First-principles data

Within r2SCAN meta-GGA, lanthanum oxyselenide (space group P6$_3$/mmc) is found to have a calculated rate of change of the minimum vertical gap with the natural logarithm of volume of -2.32 eV and a K of 97.7 GPa.
InAl3Sb4 (space group P-43m) was studied in r²SCAN+rVV10, where its calculated rate of change of the minimum vertical gap with the natural logarithm of volume equals 0.60 eV and its K equals 54.4 GPa.
Within r2SCAN meta-GGA, ZnBeSe2 (space group R3m) is found to have a calculated rate of change of the minimum vertical gap with the natural logarithm of volume of -4.62 eV and a K of 70.9 GPa.